Simulation summary

rutile SnO2 (P42/mnm), Sb on Sn's site next to interstitial H by hybrid DFT (HSE06) (remark: shallow levels aren't counted) → lowest-energy charge state throughout the bandgap 2 e
MgO (Fm-3m), Na on Mg's site next to Sc on Mg's site by hybrid DFT (HSE06) (remark: shallow levels aren't counted) → lowest-energy charge state throughout the bandgap 0 e